Ra2Am(BO3)2 [C2/m] by r2SCAN meta-GGA => minimum B–O interatomic distance 1.39 Å, minimum Am–O interatomic distance 2.48 Å, minimum Ra–O interatomic distance 2.88 Å
orthorhombic Al5La3 [Cmcm] by r2SCAN meta-GGA => closest Al–Al contact distance 2.66 Å, minimum La–Al interatomic distance 3.25 Å
tetragonal Cu2PdSc2 [P4/mbm] by r2SCAN meta-GGA => closest Cu–Cu contact distance 2.39 Å, minimum Sc–Cu interatomic distance 2.61 Å, minimum Pd–Cu interatomic distance 2.74 Å
BaCu2P4 [Fddd] by r2SCAN meta-GGA => closest P–P contact distance 2.18 Å, minimum Cu–P interatomic distance 2.30 Å, minimum Ba–P interatomic distance 3.22 Å
tetragonal TaZr5Si4 [P4/m] by r2SCAN meta-GGA => closest Si–Si contact distance 2.44 Å, minimum Zr–Si interatomic distance 2.73 Å, minimum Ta–Si interatomic distance 2.75 Å
orthorhombic Sr2Sb2O5 [Pnma] by r2SCAN meta-GGA => minimum Sb–O interatomic distance 1.93 Å, minimum Sr–O interatomic distance 2.51 Å
tetragonal Ba3P2 (tribarium diphosphide) [I-42d] by r2SCAN+rVV10 => minimum Ba–P interatomic distance 3.11 Å
SrCdSi [P63/mmc] by r2SCAN meta-GGA => minimum Cd–Si interatomic distance 2.63 Å, minimum Sr–Cd interatomic distance 3.44 Å
rhombohedral Cu3RhZr4 [R-3m] by r2SCAN meta-GGA => minimum Zr–Cu interatomic distance 2.74 Å, minimum Zr–Rh interatomic distance 2.81 Å
tetragonal Cm3Si6N11 [P4bm] by r2SCAN meta-GGA => minimum Si–N interatomic distance 1.68 Å, dNN(Cm–N) 2.43 Å
Zr3CoAu [C2/m] by r2SCAN meta-GGA => minimum Zr–Co interatomic distance 2.47 Å, closest Au–Au contact distance 2.70 Å
orthorhombic GaZn2Y [Amm2] by r2SCAN meta-GGA => closest Zn–Zn contact distance 2.49 Å, minimum Zn–Ga interatomic distance 2.54 Å, minimum Y–Ga interatomic distance 2.96 Å, minimum Y–Zn interatomic distance 2.99 Å